{"formula": "Rh2Pt", "sg": "Immm", "xc": "r²SCAN", "electric field gradient Vzz at Rh [×10²¹ V/m²]": -0.33}
{"formula": "PtAuZn4", "sg": "C2/m", "xc": "r²SCAN", "electric field gradient Vzz at Zn [×10²¹ V/m²]": 2.89, "EFG asymmetry (Zn)": 0.96, "Zn NQCC (absolute value) [MHz]": 8.52, "highest ν_NQR(Zn) [MHz]": 2.27}
{"formula": "MgTi2MnIr2Ga2", "sg": "P-4m2", "xc": "r²SCAN", "electric field gradient Vzz at Ga [×10²¹ V/m²]": 1.03, "EFG asymmetry (Ga)": 0.88, "Ga NQCC (absolute value) [MHz]": 4.26, "highest ν_NQR(Ga) [MHz]": 2.39}
{"formula": "PbRhIO6", "sg": "P312", "xc": "r²SCAN", "electric field gradient Vzz at Pb [×10²¹ V/m²]": -14.8, "EFG asymmetry (Pb)": 0.00, "electric field gradient Vzz at Rh [×10²¹ V/m²]": -0.51, "EFG asymmetry (Rh)": 0.00, "electric field gradient Vzz at I [×10²¹ V/m²]": 7.43, "EFG asymmetry (I)": 0.00}
{"formula": "KNiPS4", "sg": "P4_2/mnm", "xc": "r2SCAN+rVV10", "electric field gradient Vzz at K [×10²¹ V/m²]": -0.52, "EFG asymmetry (K)": 0.00, "K NQCC (absolute value) [MHz]": 0.755, "highest ν_NQR(K) [MHz]": 0.378, "electric field gradient Vzz at P [×10²¹ V/m²]": -0.67, "EFG asymmetry (P)": 0.83}
{"formula": "LiAcPt2Ge2", "sg": "P-3m1", "xc": "r²SCAN", "electric field gradient Vzz at Ge [×10²¹ V/m²]": 5.40, "EFG asymmetry (Ge)": 0.00, "Ge NQCC (absolute value) [MHz]": 25.6, "highest ν_NQR(Ge) [MHz]": 4.26}
{"formula": "Zr4CAs2N", "sg": "P-3m1", "xc": "r²SCAN", "electric field gradient Vzz at C [×10²¹ V/m²]": 0.21, "EFG asymmetry (C)": 0.00, "electric field gradient Vzz at As [×10²¹ V/m²]": -2.30, "EFG asymmetry (As)": 0.00, "As NQCC (absolute value) [MHz]": 17.3, "highest ν_NQR(As) [MHz]": 8.64}
{"formula": "La12Ni6Al", "sg": "Im-3", "xc": "r²SCAN", "electric field gradient Vzz at La [×10²¹ V/m²]": -5.92, "EFG asymmetry (La)": 0.67, "La NQCC (absolute value) [MHz]": 29.5, "highest ν_NQR(La) [MHz]": 6.03, "electric field gradient Vzz at Ni [×10²¹ V/m²]": 6.78, "EFG asymmetry (Ni)": 0.49}
{"formula": "Sc5PdPt2", "sg": "Pbam", "xc": "r²SCAN", "electric field gradient Vzz at Pd [×10²¹ V/m²]": -15.5, "EFG asymmetry (Pd)": 0.45, "Pd NQCC (absolute value) [MHz]": 247, "highest ν_NQR(Pd) [MHz]": 71.4}
{"formula": "Nb2Ga3", "sg": "P4/m", "xc": "r²SCAN", "electric field gradient Vzz at Nb [×10²¹ V/m²]": 5.39, "EFG asymmetry (Nb)": 0.65, "Nb NQCC (absolute value) [MHz]": 41.7, "highest ν_NQR(Nb) [MHz]": 6.70}
{"formula": "VMoNiIr", "sg": "Pmmm", "xc": "r²SCAN", "electric field gradient Vzz at V [×10²¹ V/m²]": -1.99, "EFG asymmetry (V)": 0.83, "V NQCC (absolute value) [MHz]": 2.50, "highest ν_NQR(V) [MHz]": 0.497}
{"formula": "SnF4", "sg": "I4_1/amd", "xc": "r²SCAN", "electric field gradient Vzz at Sn [×10²¹ V/m²]": 14.9, "EFG asymmetry (Sn)": 0.00, "electric field gradient Vzz at F [×10²¹ V/m²]": 12.2, "EFG asymmetry (F)": 0.43}
{"formula": "Cs2LiMn(CN)6", "sg": "Fm-3m", "xc": "r²SCAN", "electric field gradient Vzz at Cs [×10²¹ V/m²]": -0.85, "EFG asymmetry (Cs)": 0.00, "Cs NQCC (absolute value) [MHz]": 0.071, "highest ν_NQR(Cs) [MHz]": 0.015, "electric field gradient Vzz at Li [×10²¹ V/m²]": 0.007, "EFG asymmetry (Li)": 0.00}
{"formula": "NaLi3U2Se6", "sg": "C2/m", "xc": "r²SCAN", "electric field gradient Vzz at Na [×10²¹ V/m²]": 0.20, "EFG asymmetry (Na)": 0.85, "Na NQCC (absolute value) [MHz]": 0.494, "highest ν_NQR(Na) [MHz]": 0.275}
{"formula": "Ti3NbIr2", "sg": "Cmmm", "xc": "r²SCAN", "electric field gradient Vzz at Nb [×10²¹ V/m²]": -5.33, "EFG asymmetry (Nb)": 0.25, "Nb NQCC (absolute value) [MHz]": 41.3, "highest ν_NQR(Nb) [MHz]": 6.84}
{"formula": "NaAg2IrBr8", "sg": "P-1", "xc": "r2SCAN+rVV10", "electric field gradient Vzz at Na [×10²¹ V/m²]": 0.53, "EFG asymmetry (Na)": 0.59, "Na NQCC (absolute value) [MHz]": 1.33, "highest ν_NQR(Na) [MHz]": 0.704, "EFG asymmetry (Ag)": 0.75}